First-principles data

formula & symmetry & method & result \\
\hline
monoclinic MnTaO$_{4}$ & Pc & GGA-PBE & cell volume V 133.9 Å³; number of atoms in the cell 12; volume per atom 11.16 Å³ \\
tetragonal CaYTe$_{2}$ & P4/nmm & r²SCAN & cell volume 244.5 Å³; number of atoms in the cell 8 \\